Simulation summary

r2SCAN meta-GGA predicts that WMoSe6 in P4/mmm has a unit cell volume of 237.9 Å³ and a number of formula units Z of 1.